First-principles data

Calculations on Hf₄Ti₂SiGe₃ [Amm2] with PET-OMat-S (machine-learned potential) yield a volume of the conventional unit cell (20 atoms) of 357.6 Å³ and a volume per atom of 17.88 Å³.
With r²SCAN, we obtain for CeNF [R3̄m] a cell volume V (hexagonal axes, Z = 6) of 259.5 Å³.
With r²SCAN, we obtain for K₂P [R3̄m] a unit cell volume (hexagonal axes) of 559.8 Å³ and a number of formula units Z of 6.
With GGA-PBE, we obtain for Sr₂Au [I4/mmm] a volume of the unit cell (6 atoms) of 218.3 Å³.